{"compound": "Tl2PbIn2I6", "space_group": "C2/m", "method": "r²SCAN+rVV10", "n(In 5s) per atom summed over filled states": 2.0, "occupied In 5s band center relative to the valence band maximum [eV]": -2.84, "n(In 5p) per atom summed over filled states": 1.0, "n(I 5p) per atom summed over filled states": 5.2, "occupied I 5p band center relative to the valence band maximum [eV]": -2.21}
{"compound": "Er2Ge2O7", "space_group": "P4_12_12", "method": "r2SCAN", "n(Er 5d) per atom summed over filled states": 1.1, "occupied Er 5d band center relative to the valence band maximum [eV]": -2.38, "n(Ge 4s) per atom summed over filled states": 0.5, "occupied Ge 4s band center relative to the valence band maximum [eV]": -6.58, "n(Ge 4p) per atom summed over filled states": 1.0, "occupied Ge 4p band center relative to the valence band maximum [eV]": -3.51}
{"compound": "LaMgPt2", "space_group": "R-3m", "method": "r2SCAN", "n(La 5d) per atom summed over filled states": 2.1, "EF-referenced center of mass of the occupied La 5d partial DOS [eV]": -2.73, "n(La 4f) per atom summed over filled states": 0.2, "EF-referenced center of mass of the occupied La 4f partial DOS [eV]": -2.20, "n(Pt 5d) per atom summed over filled states": 9.2, "EF-referenced center of mass of the occupied Pt 5d partial DOS [eV]": -3.03}
{"compound": "Ba2Au4SnSb3", "space_group": "P-4m2", "method": "r²SCAN+rVV10", "n(Ba 5p) per atom summed over filled states": 6.0, "EF-referenced center of mass of the occupied Ba 5p partial DOS [eV]": -13.83, "n(Au 5d) per atom summed over filled states": 9.7, "EF-referenced center of mass of the occupied Au 5d partial DOS [eV]": -4.93, "n(Sn 5s) per atom summed over filled states": 1.7, "EF-referenced center of mass of the occupied Sn 5s partial DOS [eV]": -7.12}
{"compound": "Pt9AgGa2", "space_group": "P4/mmm", "method": "r2SCAN", "n(Pt 5d) per atom summed over filled states": 9.0, "EF-referenced center of mass of the occupied Pt 5d partial DOS [eV]": -3.33, "n(Ag 4d) per atom summed over filled states": 9.8, "EF-referenced center of mass of the occupied Ag 4d partial DOS [eV]": -4.44, "n(Ga 4s) per atom summed over filled states": 1.2, "EF-referenced center of mass of the occupied Ga 4s partial DOS [eV]": -7.20}
{"compound": "Pa7Tl", "space_group": "Fm-3m", "method": "r2SCAN", "n(Tl 6p) per atom summed over filled states": 1.6, "EF-referenced center of mass of the occupied Tl 6p partial DOS [eV]": -1.78}
{"compound": "YIr4B4", "space_group": "P4_2/n", "method": "r2SCAN", "n(Y 4d) per atom summed over filled states": 1.9, "EF-referenced center of mass of the occupied Y 4d partial DOS [eV]": -3.41, "n(Ir 5d) per atom summed over filled states": 7.8, "EF-referenced center of mass of the occupied Ir 5d partial DOS [eV]": -4.11, "n(B 2p) per atom summed over filled states": 2.5, "EF-referenced center of mass of the occupied B 2p partial DOS [eV]": -5.45}
{"compound": "Hf4Ga3Al", "space_group": "Pmm2", "method": "r2SCAN", "n(Al 3p) per atom summed over filled states": 2.3, "EF-referenced center of mass of the occupied Al 3p partial DOS [eV]": -2.70}